Calculated properties

orthorhombic lanthanum indium nitride La₇In₃N₂ (space group Cmmm, no. 65); r²SCAN; crystallographic density D_x: 6.74 g/cc
melt-quenched amorphous B₁₂Ni₅₄Si₃₄; r²SCAN (remark: a learned potential made the glass); dens.: 6.551 g/cc; mean number of nearest neighbours: 10.857; mean nearest-neighbour bond distance: 2.424 Å; ΔE_f: -0.285 eV per atom